DFT results

* Ag<sub>2</sub>AuAl intermetallic (P4/mmm, no. 123): DFT (r2SCAN) incompressibility 118 GPa
* TeS<sub>2</sub> (C2, no. 5): r²SCAN + spin-orbit coupling intrinsic S at 600 K 388 μV/K, intrinsic S at 900 K 245 μV/K
* SrAu<sub>2</sub>ZnGa intermetallic (I-4m2, no. 119): DFT (r2SCAN) calculated fundamental gap including spin–orbit effects 0.00 eV
* AcB<sub>3</sub>O<sub>6</sub> (Ibam, no. 72): r²SCAN shifted to the HSE06 gap refractive index n<sub>a</sub> at 589 nm 1.68, refractive index n<sub>b</sub> at 589 nm 1.72, n (E ∥ c, λ = 589 nm) 1.72